Simulation summary

With r2SCAN, we obtain for tetragonal tungsten silicide (W2Si) [#140] a mean net atomic charge of W from Bader analysis of 0.35 e and a mean net atomic charge of Si from Bader analysis of -0.69 e.
Calculations on monoclinic strontium uranium sulfide (Sr2U3S8) [#12] with r2SCAN+rVV10 yield a mean net atomic charge of Sr from Bader analysis of 1.58 e, a mean net atomic charge of U from Bader analysis of 2.11 e and a mean net atomic charge of S from Bader analysis of -1.19 e.